Simulation summary

According to DFT-r2SCAN, AsCMoTa in P3m1, no. 156 has a unit-cell volume of 54.38 Å³ and a number of atoms in the cell of 4.

According to DFT-r2SCAN, Ba$_4$Bi$_3$LiO$_{11}$ in Amm2, no. 38 has a unit-cell volume of 651.7 Å³ and a number of atoms in the cell of 38.

At the PW91 level, Ge$_2$SSe in P4/mmm, no. 123 shows a unit-cell volume of 88.72 Å³ and a number of atoms in the cell of 4.

At the DFT-r2SCAN level, SiW$_2$ in Fddd, no. 70 shows a unit-cell volume (Z = 16) of 692.6 Å³ and a volume per atom of 14.43 Å³.

At the MACE-MPA-0 (machine-learned potential) level, AsGaIn$_2$P$_2$ in P3m1, no. 156 shows a unit-cell volume (6 atoms) of 154.4 Å³.

At the PET-OMAD-S (machine-learned potential) level, ZrNb2V3N6 in P3m1 shows a unit-cell volume of 115.3 Å³ and a number of formula units Z of 1.

At the DFT (LDA) level, H$_4$MgRb$_2$ in I4/mmm, no. 139 shows a unit-cell volume (Z = 2) of 223.4 Å³ and a volume per atom of 15.96 Å³.

At the DFT-r2SCAN level, BaGa$_2$Pd$_3$ in P6/mmm, no. 191 shows a unit-cell volume of 115.6 Å³ and a number of formula units Z of 1.